{"formula": "Na2Pd3Pt3GeSi3", "sg": "Pm", "case": "He_i", "xc": "DFT-r2SCAN", "change of the cell's net moment with one He atom added [μB]": 0.00}